Calculated properties

Q: What does HSE06 give for In$_5$GaAl$_2$As$_8$ [Amm2, #38]?
A: The mean distance from Ga to its 4 nearest neighbours is 2.509 Å.